DFT results

r²SCAN+U+rVV10 run on KSr2TiCl8 (space group P2/m) finished: volume = 29 Å³/atom